Simulation summary

Crystal  Space group  Case  Theory  Remark  Total magnetic moment per atom [Bohr magnetons per atom]
CoGaAl$_2$  Cm, monoclinic  -  r2SCAN  -  0.0
FeBrCl  Cmc2$_1$, orthorhombic  -  r²SCAN+U+rVV10  -  0.0
FeAlSi  I4mm  -  r2SCAN  the magnetic order is undecided  0.0
WMn$_2$Pt  P4/mmm, tetragonal  under uniaxial strain of +0.8% in the [110] direction  PBEsol+SOC  -  0.5
Al$_2$HfS$_5$  I4$_1$/amd, tetragonal  -  r²SCAN+rVV10  -  0.0
Rb$_3$MnF$_5$  I4/mcm, tetragonal  -  r²SCAN+U  -  0.0
Li18(AsO5)(AsO4)5  P1  -  r²SCAN+rVV10  -  0.0
La$_2$RhPt$_3$Ge$_4$  P-4m2, tetragonal  -  r2SCAN  -  0.1
Sr2CoZnO2Te2  P3m1  -  HSE06  -  0.4
GdYH$_2$O$_2$  Pmc2$_1$, orthorhombic  -  r2SCAN  -  0.0
Bi$_2$Fe$_4$O$_9$  Pbam, orthorhombic  -  vdW-DF3-opt2  in its own antiferromagnetic order  0.0
Pd4Ni5  I4/m  -  PBEsol  -  0.5
6H-perovskite Ba$_3$CaRu$_2$O$_9$  -  -  r2SCAN  -  0.0
Li$_2$CeCoF$_8$  Cmmm, orthorhombic  -  r²SCAN+U  -  0.2
TaFePtPd  I-4m2, tetragonal  (001) in-plane biaxial strain of +2%  r2SCAN  -  0.5
Sr$_4$Co$_3$O$_{10}$  P2$_1$/c, monoclinic  -  r2SCAN  the magnetic order is undecided  0.2